First-principles data

B1 Cu1 Pt2 [Cmcm] / r2SCAN meta-GGA / ρλ along the worst axis 19.9 ×10⁻¹⁶ Ω m²
La2NiZn [Amm2], at 3 GPa / r2SCAN meta-GGA / minimum optical phonon frequency ω_min at the Γ point (imaginary modes negative) 56.04 cm-1
C2 Ge2 Sn1 [Imm2] / r2SCAN+rVV10 / a 3.044 Å / length of lattice vector b 3.429 Å / cell length c 31.41 Å / ρ_calc 5.834 g/cm3 / mean nearest-neighbour (NN) spacing 2.011 Å
Hf3TiAl8 [R3m], Sc substituting for Ti, 1 in 4 / HSE06 hybrid DFT / ΔE_sub -0.4 eV
As2 Ba1 O8 Ti1 [C2/m] / r2SCAN shifted to the HSE06 gap / refractive index in the long-wavelength limit 1.83 / ε_inf 3.35 / index of refraction n for 589 nm light 1.87 / zero-frequency electronic birefringence Δn(0) 0.044 / refractive-index anisotropy at 589 nm 0.049 / Abbe no. 31
I1 O5 V1 [Cc] / r2SCAN+rVV10 / computed spin-orbit-corrected direct band-gap energy 2.19 eV
C1 Hf4 N3 [R-3m] / r2SCAN, from the optical spectrum / intraband plasma frequency 7.44 eV
ferroelectric orthorhombic hafnium oxide, hafnium-site aluminum adjacent to hafnium-site zirconium (Al_Hf–Zr_Hf) / HSE06 hybrid DFT (remark: the host may rearrange around Al_Hf–Zr_Hf(+2); another spin is within 0.1 eV) / total magnetic moment in charge state +2 1 μ_B
Ge2 Pd1 Y1 Zn1 [I-4m2] / r2SCAN meta-GGA / electrical resistivity at 300 K 20 μΩ·cm
Al3 Ca2 H3 O8 [Cmce] / r2SCAN meta-GGA / B/G ratio 2.04 / longitudinal elastic wave velocity (v_l) 7.50 km/s / v_t 4.08 km/s / average sound speed v_avg 4.56 km/s / Debye temperature 610 K / minimum lattice thermal conductivity 1.8 W/(m·K)
copper iron selenide (CuFeSe2) [P-42m] / r2SCAN and PBEsol+U / ε_inf 16.5 / ionic dielectric constant 2.23 / n 4.07 / linear birefringence 0.288 / reflectivity below the band gap 0.366 / α_e 16.7 Å³ per formula unit
ordered In0.5Al0.5P [I-42d], -1.5% isotropic strain within the (001) plane / HSE06 hybrid DFT / a 5.601 Å / cell length c 11.49 Å / ρ_calc 3.753 g/cm3 / mean nearest-neighbour (NN) spacing 2.406 Å / shortest In–neighbor distance in the first coordination shell 2.536 Å / maximum first-shell bond length around indium 2.536 Å